Simulation summary

Calculations on TiPtS2Se2 (space group #156) with rVV10 yield a formation enthalpy of -0.82 eV per atom. With r2SCAN meta-GGA, we obtain for GdYO2 (space group #166) a formation enthalpy of -3.09 eV per atom.